Calculated properties

r2SCAN meta-GGA gives MgZnGa (P$\bar{6}$m2) an intraband plasma frequency of 8.32 eV, an rms band velocity at the Fermi level of 12.8 ×10⁵ m/s, a product of electrical resistivity ρ and carrier mean free path λ of 9.62 ×10⁻¹⁶ Ω m², a minimum plasma frequency of 6.91 eV, a highest plasma frequency ω$_p$ in any direction of 10.58 eV and a resistivity–mean free path product along the best axis of 6.76 ×10⁻¹⁶ Ω m². r2SCAN meta-GGA predicts that L10 PtPd has a volume per atom of 15.1 Å3/atom. r2SCAN + SOC gives conduction electrons in Cu$_3$PSe$_4$ (copper selenophosphate) (I$\bar{4}$2m) (remark: The undoped crystal's own electrons and holes change the coefficient by 10 μV/K or more up to 10¹⁸ per cm³ at 300 K, up to 10¹⁹ at 600 K and up to 10²⁰ at 900 K, and the second set's often at heavier doping and lower temperature too. Those values hang on the gap, and on giving electrons and holes the same relaxation time. r2SCAN usually makes a gap too narrow. HSE06 gives these bands a gap of 0.89 eV) a S at carrier concentration 1e+18 cm⁻³ and T = 300 K of -415 μV K⁻¹, a S at carrier concentration 1e+19 cm⁻³ and T = 300 K of -243 μV K⁻¹, a S at carrier concentration 1e+20 cm⁻³ and T = 300 K of -90 μV K⁻¹ and a S at carrier concentration 1e+21 cm⁻³ and T = 300 K of -32 μV K⁻¹. r2SCAN+U predicts that Ni$_2$Al$_2$O$_5$ (Pmma) has a density ρ of 4.94 g/cm³ and a ΔE vs. competing phases of 27 meV/atom. r2SCAN meta-GGA gives TiCuSi$_2$ (P4/nmm) a volume per atom of 13.6 Å3/atom. r2SCAN meta-GGA gives HfZr$_2$IrAu$_2$In$_3$ (Amm2) a DOS at E$_F$ of 0.48 per eV per atom. WC predicts that L12 TiRh$_3$ (+3% [001] uniaxial strain, lateral dimensions fixed) has a density of states within about 0.2 eV of the Fermi energy of 0.984 states/eV per atom and a mean Fermi speed of 3.866 10⁵ m/s. r2SCAN+U ΔSCF, scaled to measurement gives Gd$_3$Al$_5$O$_{12}$ (gadolinium aluminium garnet) (Ia$\bar{3}$d) a predicted lowest Ce³⁺ 4f → 5d excitation energy of 2.52 eV. r2SCAN+rVV10 predicts that Pm-3m TiRu(110) on F-43m AlP(110) has a d$_{min}$ (film–substrate) of 2.42 Å and a dipole potential step across the interface of -0.0859 eV. r2SCAN + SOC predicts that C$_{11}$H$_8$ClN$_3$O (P$\bar{1}$) has a SOC-induced valence-band spin splitting of 0.00 meV, an α (VB spin splitting) of 0.00 eV Å, a conduction-band spin splitting of 0.00 meV and a conduction band spin splitting parameter α$_c$ of 0.00 eV Å. r2SCAN0 predicts that wolframite-type magnesium molybdate (P2/c) has a formation enthalpy of -2.43 eV atom⁻¹. In experiments on MgMoO4 (C2/m), the formation enthalpy is -329.9 kcal/mol (298 K). r2SCAN and HSE06 gives Ag5(BF4)2F4 (P-1) an ω$_{LO}$,max of 1112 cm-1.